DFT results

AMSET (on HSE06's bands) gives MgCd3Se4 (space group P-43m) a mobility of electrons in the photodiode of 265.7 cm²/(V s) and a mobility of holes in the photodiode of 19.2 cm²/(V s).
AMSET (on r2SCAN's bands) gives SnAsSe (space group Pnna, orthorhombic) a mobility of electrons in the photodiode of 107.0 cm²/(V s) and a mobility of holes in the photodiode of 28.5 cm²/(V s).